monoclinic Pd₈RhV₂ in C2/m, monoclinic | DFT (r2SCAN) | mean Bader charge (V): 1.23 e | mean Bader charge (Rh): 0.03 e | mean Bader charge (Pd): -0.31 e
CoNi2ZnN in P4/mmm | DFT (r2SCAN) | mean Bader charge (Co): 0.46 e | mean Bader charge (Ni): 0.29 e | mean Bader charge (Zn): 0.27 e | mean Bader charge (N): -1.30 e
monoclinic Zn₃Ni₄Ti₂ in C2/m, monoclinic | DFT (r2SCAN) | mean Bader charge (Ti): 1.38 e | mean Bader charge (Ni): -0.63 e | mean Bader charge (Zn): -0.08 e
CoAl4 in Cmmm | DFT (r2SCAN) | mean Bader charge (Co): -4.10 e | mean Bader charge (Al): 1.02 e
Nb5Ir in Cmmm | DFT (r2SCAN) | mean Bader charge (Nb): 0.40 e | mean Bader charge (Ir): -1.99 e
RhCu5Zn6 in Cmmm | DFT (r2SCAN) | mean Bader charge (Rh): -0.66 e | mean Bader charge (Cu): -0.12 e | mean Bader charge (Zn): 0.21 e
VFe3Ir12 in P4/mmm | DFT (r2SCAN) | mean Bader charge (V): 1.42 e | mean Bader charge (Fe): 0.91 e | mean Bader charge (Ir): -0.35 e
triclinic C₇H₉NO₆S in P1̄, triclinic | r²SCAN+rVV10 | mean Bader charge (C): 0.27 e | mean Bader charge (H): 0.37 e | mean Bader charge (O): -1.34 e | mean Bader charge (N): -1.20 e | mean Bader charge (S): 4.05 e
hexagonal Mg₁₅La in P6̄m2, hexagonal | DFT (r2SCAN) | mean Bader charge (La): -1.89 e | mean Bader charge (Mg): 0.13 e
rhombohedral BaSr₂P₂O₈ in R3̄m, rhombohedral | DFT (r2SCAN) | mean Bader charge (Ba): 1.65 e | mean Bader charge (Sr): 1.68 e | mean Bader charge (P): 3.85 e | mean Bader charge (O): -1.59 e
monoclinic C₁₇H₂₁BrO in P2₁, monoclinic | r²SCAN+rVV10 | mean Bader charge (C): 0.05 e | mean Bader charge (H): 0.02 e | mean Bader charge (O): -1.13 e | mean Bader charge (Br): -0.11 e
triclinic Co₂Li₆O₇ in P1̄, triclinic | r²SCAN+U | mean Bader charge (Li): 0.89 e | mean Bader charge (Co): 1.66 e | mean Bader charge (O): -1.24 e
orthorhombic NiFe₂ in Pnma, orthorhombic | DFT (r2SCAN) | mean Bader charge (Fe): 0.20 e | mean Bader charge (Ni): -0.39 e
monoclinic Tl₂BrF₃ in C2/m, monoclinic | r²SCAN+rVV10 | mean Bader charge (Tl): 1.29 e | mean Bader charge (Br): -0.41 e | mean Bader charge (F): -0.73 e
Ba6Rh2PBr3 in C2/m | r²SCAN+rVV10 | mean Bader charge (Ba): 1.26 e | mean Bader charge (Rh): -1.59 e | mean Bader charge (P): -1.82 e | mean Bader charge (Br): -0.85 e
trigonal ordered Sr₀.₅Ca₀.₅MgSn in P3m1, trigonal | DFT (r2SCAN) | mean Bader charge (Sr): 1.31 e | mean Bader charge (Ca): 1.34 e | mean Bader charge (Mg): 1.35 e | mean Bader charge (Sn): -2.67 e
orthorhombic SnPdTe in Pca2₁, orthorhombic | DFT (r2SCAN) | mean Bader charge (Pd): -0.48 e | mean Bader charge (Sn): 0.68 e | mean Bader charge (Te): -0.20 e
orthorhombic InK₂CsAs₂ in Ibam, orthorhombic | r²SCAN+rVV10 | mean Bader charge (Cs): 0.67 e | mean Bader charge (K): 0.76 e | mean Bader charge (In): 0.62 e | mean Bader charge (As): -1.41 e
rhombohedral Zn₃RuZr₂ in R3̄m, rhombohedral | DFT (r2SCAN) | mean Bader charge (Zr): 1.29 e | mean Bader charge (Ru): -1.35 e | mean Bader charge (Zn): -0.41 e
orthorhombic PbRb₂Cl₄ in Pbam, orthorhombic | r²SCAN+rVV10 | mean Bader charge (Rb): 0.86 e | mean Bader charge (Pb): 1.33 e | mean Bader charge (Cl): -0.76 e
tetragonal InPbKCl₄ in I4mm, tetragonal | r²SCAN+rVV10 | mean Bader charge (K): 0.89 e | mean Bader charge (Pb): 1.31 e | mean Bader charge (In): 0.78 e | mean Bader charge (Cl): -0.74 e
monoclinic CoY₂ in C2/m, monoclinic | DFT (r2SCAN) | mean Bader charge (Y): 1.06 e | mean Bader charge (Co): -2.12 e
Y2Zn3Ge4 in Cmce | DFT (r2SCAN) | mean Bader charge (Y): 1.64 e | mean Bader charge (Zn): 0.11 e | mean Bader charge (Ge): -0.90 e
trigonal GaZr₃CN in P3̄m1, trigonal | DFT (r2SCAN) | mean Bader charge (Zr): 1.74 e | mean Bader charge (Ga): -1.13 e | mean Bader charge (C): -2.11 e | mean Bader charge (N): -1.97 e